Simulation summary

With r2SCAN, we obtain for neutral interstitial H in MoZnInF6 [P312] (27-atom host supercell) a net μ_spin per cell of 8 μB and a highest spin moment of any atom of 1.994 μB.
Calculations on a neutral N vacancy (next to 1 B) in Ga2BN3 [Imm2] (30-atom cell) with WC yield a net μ_spin per cell of 0.994 μB and a highest spin moment of any atom of 0.269 μB.
Calculations on a Rh substitutional on Ge in Ge2N2O [Cm] (on 1 of 12 sublattice sites) with r2SCAN yield a net μ_spin per cell of 1 μB and a highest spin moment of any atom of 0.484 μB.
With MS1, we obtain for a Si substitutional on N (site 1 of 3) in InGa5N3As3 [P3m1] (on 1 of 12 sublattice sites) (remark: doubtful: the moment doesn't fit the electron count, so bands are partly filled on this k-mesh) a net μ_spin per cell of 0.877 μB and a highest spin moment of any atom of 0.089 μB.
With r²SCANh, we obtain for a P substitutional on In in TlSe-type InGaTe2 [I4/mcm] (on 1 of 8 sublattice sites) a net μ_spin per cell of 2 μB and a highest spin moment of any atom of 0.741 μB.
Calculations on a neutral K monovacancy (4-fold site) in K3LiIrO4 [C2/c] (36-atom host supercell) with PBEsol yield a net μ_spin per cell of 11 μB and a highest spin moment of any atom of 1.195 μB.
Calculations on Ca substituting for Na in NaH2I [P21/m] (25% Ca) with optB88-vdW (remark: doubtful: the moment doesn't fit the electron count, so bands are partly filled on this k-mesh) yield a net μ_spin per cell of 0.875 μB and a highest spin moment of any atom of 0.236 μB.
With PBEsol, we obtain for a F substitutional on N (site 4 of 8) in ZnN6 [C2] (8.33% F substitution) a net μ_spin per cell of 2 μB and a highest spin moment of any atom of 0.594 μB.
With PBEsol, we obtain for a C substitutional on N (site 5 of 6) in BaWN3 [P1] (on 1 of 18 sublattice sites) a net μ_spin per cell of 1 μB and a highest spin moment of any atom of 0.135 μB.
With MS1, we obtain for a neutral In monovacancy (site 4 of 4) in In4GaAs5 [Cm] (30-atom host supercell) (remark: doubtful) a net μ_spin per cell of 1.038 μB.
With SOGGA, we obtain for a Sn substitutional on Al in SrAl2Se4 [Cccm] (on 1 of 16 sublattice sites) a net μ_spin per cell of 1 μB and a highest spin moment of any atom of 0.190 μB.
Calculations on a Re substitutional on Ti in ramsdellite TiO2 [Pnma] (on 1 of 8 sublattice sites) with PBEsol yield a net μ_spin per cell of 3 μB and a highest spin moment of any atom of 1.317 μB.
With PBEsol, we obtain for Ce substituting for Sr in tetragonal SrTiO3 [I4/mcm] (1 in 8) (remark: doubtful) a net μ_spin per cell of 0.493 μB and a highest spin moment of any atom of 0.756 μB.
Calculations on a neutral O monovacancy (next to 1 W) in h-WO3 [P63/mcm] (24-atom host supercell) with HSE06 (remark: doubtful) yield a net μ_spin per cell of 0.250 μB and a highest spin moment of any atom of 0.062 μB.